Task: estimate the r²SCAN result for GaNi6Sc2 in No. 12.
Answer: B0 155 GPa

Q: What does r²SCAN give for Ca3AgHf3F20 in P63/m?
A: The conduction-band density-of-states effective mass is 3.8 m_0, the conduction band effective density of states Nc at 300 K is 1.8e+20 per cm³, the effective mass (holes) is 0.62 m_0, the valence band DOS mass is 3.4 m_0, the NV (300 K) is 1.6e+20 per cm³ and the separation of the two highest valence bands in the VBM spin channel is 0.19 eV.